Hf4VSn3 (I4/mcm) by DFT (r2SCAN) => Hf 5d partial density of states at the Fermi level per eV per Hf atom 0.67, V 3d partial density of states at the Fermi level per eV per V atom 0.90, Sn 5s partial density of states at the Fermi level per eV per Sn atom 0.009, Sn 5p partial density of states at the Fermi level per eV per Sn atom 0.099
K2NiF4-type dicalcium silicate by DFT (r2SCAN) => rms atomic displacement of calcium per Cartesian direction at 0 K 0.044 Å, rms atomic displacement of silicon per Cartesian direction at 0 K 0.039 Å, rms atomic displacement of oxygen per Cartesian direction at 0 K 0.053 Å
ordered ZnTe0.5Se0.5 (R3m) by r2SCAN+rVV10 and r2SCAN => electron–LO-phonon coupling constant αe 0.314, polaron binding energy E_pol (electron) 8.8 meV, effective mass of the electron polaron 0.14 m₀, Frohlich coupling strength for holes 0.600, binding energy E_pol of a hole polaron 17 meV, m_pol (holes) 0.51 m₀
LaAu2(SO4)4 (C2/m) by hybrid DFT (HSE06) => largest unsigned sphere-projected magnetic moment among gold sites 0.55 μ_B
Tl3Sr2BiO8 (R3m) by DFT (r2SCAN) => electron DOS effective mass 0.68 m₀, conduction-band effective DOS at 300 K 1.4e+19 per cm³, gap to the next-higher conduction band 1.41 eV, effective mass (holes) 1.3 m₀, valence band DOS mass 6.1 m₀, effective valence band density of states (300 K) 3.8e+20 per cm³
AgIrF6 (C2/m) by hybrid DFT (HSE06) => computed direct band gap 1.51 eV
Ba6N3HBr2 (P-3m1) by r2SCAN+rVV10 => convex hull distance ΔE_hull 9 meV/atom, cohesive energy Ec 3.99 eV/atom, ρ 5.26 g/cm³
Ca2NiRhGe2 (P-4m2) by DFT (r2SCAN) => bare plasma frequency ωpl 3.69 eV, square root of the mean-square Fermi velocity 4.23 ×10⁵ m/s, bulk resistivity × electron mean free path 16.0 ×10⁻¹⁶ Ω m², smallest principal plasma frequency 2.96 eV, ωp,max 4.00 eV, ρλ product along the best axis 13.5 ×10⁻¹⁶ Ω m²
Na4NiCr3Se8 (R-3m) by DFT (r2SCAN) => formation energy -0.98 eV/atom
FeNiAl2 (P4/mmm) by DFT (r2SCAN) => elastic constant C11 291 GPa, elastic constant C12 19.7 GPa, elastic constant C13 99.8 GPa, elastic constant C33 242 GPa, elastic constant C44 137 GPa, elastic constant C66 65.0 GPa
orthorhombic Ca3Mn2O7 (Cmc21) by r2SCAN+U => Vzz at the Mn nucleus -1.43 ×10²¹ V/m², ηQ(Mn) 0.10, Mn quadrupolar coupling magnitude 11.4 MHz, Mn NQR frequency ν_NQR (highest line) 3.43 MHz
L21 Fe2VAl, T = 300 K by DFT (r2SCAN) => frequency at 50% cumulative lattice thermal conductivity 202 cm^-1, frequency at 90% cumulative lattice thermal conductivity 302 cm^-1